With r2SCAN+rVV10, we obtain for tetragonal BaMn5Sb4 [I-4m2, tetragonal] a unit cell volume of 527.8 Å³ and a number of atoms in the cell of 20.
With r2SCAN meta-GGA, we obtain for cubic PaGa3 [Pm-3m, cubic] a cell volume V (4 atoms) of 78.00 Å³ and a volume per atom of 19.50 Å³.
With r2SCAN+U, we obtain for orthorhombic RbBaMnO4 [Pnma, orthorhombic] a unit-cell volume (28 atoms) of 479.1 Å³.
With PET-MAD-S 1.6 (machine-learned potential), we obtain for rhombohedral Hf5C4O [R-3m, rhombohedral] a cell volume V (hexagonal axes) of 372.5 Å³ and a number of atoms in the cell of 30.